Pu4BiSb3 (Pm-3m) by PBEsol+SOC (remark: another spin order may be lower) -> magnetic moment 18.67 μB/formula unit
BaB4N5H (#62) by GGA-PBEsol -> magnetic moment 0.00 μB/formula unit
PrAuPb (#194) by r²SCAN (remark: 4f moments left out) -> magnetic moment 0.00 μB/formula unit
full-Heusler Co2TiSi by r²SCAN -> magnetic moment 2.0 μB/formula unit
KLiCdTe2 (I-4m2) by r2SCAN+rVV10 -> magnetic moment 0.00 μB/formula unit
L12 Ni3Mn (Pm-3m) by revPBE -> magnetic moment 5.07 μB/formula unit
K4Fe4(PO4)5 (#9) by r2SCAN+U -> magnetic moment 0.00 μB/formula unit
SbOBr (#62) by r2SCAN+D4 -> magnetic moment 0.00 μB/formula unit
RbRu3O6 (#2) by r2SCAN+rVV10 -> magnetic moment 0.00 μB/formula unit
tetragonal TlInTe2 (I4/mcm) by r2SCAN+rVV10 -> magnetic moment 0.00 μB/formula unit
Fe2O3 (#2) by r2SCAN+U -> magnetic moment 2.5 μB/formula unit
Li3Ti2V3O10 (#12) by r2SCAN+U -> magnetic moment 0.00 μB/formula unit
AuGaSiF6 (R3m) by r²SCAN -> magnetic moment 0.00 μB/formula unit
NaSn (I41/acd) by r²SCAN -> magnetic moment 0.00 μB/formula unit
Mo2TiVSe8 (Pmm2) by rVV10 (remark: another spin order may be lower) -> magnetic moment 0.61 μB/formula unit
LaNiP (#194) by r²SCAN -> magnetic moment 0.00 μB/formula unit
GaAlSb2 (#31) by r2SCAN+rVV10 -> magnetic moment 0.00 μB/formula unit
Ba2La2As3 (#166) by r2SCAN+rVV10 (remark: the magnetic order is undecided) -> magnetic moment 0.92 μB/formula unit
LuTiO3Cl (C2/m) by GGA-PBE -> magnetic moment 0.00 μB/formula unit
K2NaFeF6 (#225) by GGA-PBE (remark: other calculations of this phase find no net moment) -> magnetic moment 5.0 μB/formula unit
La2FeScO6 (#148) by LDA (VWN) (remark: other calculations of this phase find no net moment) -> magnetic moment 4.34 μB/formula unit
Ca2TiCrO6 (P4/mmm) by HSE03 (remark: another spin order may be lower) -> magnetic moment 2.0 μB/formula unit
Cs2TcI4Br2 (C2/m) by r2SCAN+rVV10 -> magnetic moment 0.00 μB/formula unit
MnIrRhSn (#47) by GGA-PBEsol (remark: not the ground state) -> magnetic moment 4.29 μB/formula unit
SnSi2Br4 (#164) by r2SCAN+rVV10 -> magnetic moment 0.00 μB/formula unit
Y5Co2Sn (#140) by r²SCAN -> magnetic moment 0.00 μB/formula unit
Mg2Si2Sb3P (#5) by r²SCAN -> magnetic moment 0.00 μB/formula unit
Rh2GaAl (Fm-3m) by r²SCAN -> magnetic moment 0.00 μB/formula unit
Y2Cu2Al (#71) by r²SCAN -> magnetic moment 0.43 μB/formula unit
Ca3CoO (#221) by HSE (remark: doubtful; another spin order may be lower) -> magnetic moment 1.47 μB/formula unit
CoZnGa2 (P42nm) by GGA-PBE -> magnetic moment 0.00 μB/formula unit
MoPtAgAl (F-43m) by GGA-PBEsol (remark: another spin order may be lower) -> magnetic moment 1.02 μB/formula unit